Computed values

NbAsO$_4$ [Pna2$_1$] was studied in r²SCAN, where its modulus of rigidity equals 42.5 GPa, its Young modulus equals 105 GPa, its Poisson's ratio equals 0.23, its ρ equals 4.78 g/cm³, its bulk modulus equals 64.5 GPa and its universal elastic anisotropy index equals 0.68.
Within r²SCAN+SOC, OsZrSi [Pnma] (remark: The undoped crystal's own electrons and holes change the coefficient by 10 μV/K or more up to 10²⁰ per cm³ at 300 K, up to 10²¹ at 600 K and up to 10²¹ at 900 K, and the second set's often at heavier doping and lower temperature too. Those values, of which some even have their sign reversed, hang on the overlap, and on giving electrons and holes the same relaxation time. HSE06 gives these bands a gap of 0.02 eV) is found to have an undoped thermopower at 300 K with ∇T along c of 20 uV/K, an undoped thermopower at 600 K with ∇T along c of 6 uV/K and an undoped thermopower at 900 K with ∇T along c of -25 uV/K.